Q: What does G₀W₀@HSE06 give for ferroferric oxide (Fe$_3$O$_4$) (space group No. 74)?
A: The splitting of the conduction edge between the spins by G0W0 from HSE06 is 0.98 eV and the splitting of the valence edge between the spins by G0W0 from HSE06 is 1.85 eV.